Simulation summary

Q: What does r2SCAN with HSE06 band edges give for a Sr-on-Cu antisite in SrCu₂GeS₄ (P3₂21) (growth conditions most conducive to defect formation) (remark: further charges may be stable)?
A: The formation energy (charge +1, Fermi level at VBM) is 1.00 eV and the formation energy (charge -1, Fermi level at VBM) is 4.60 eV.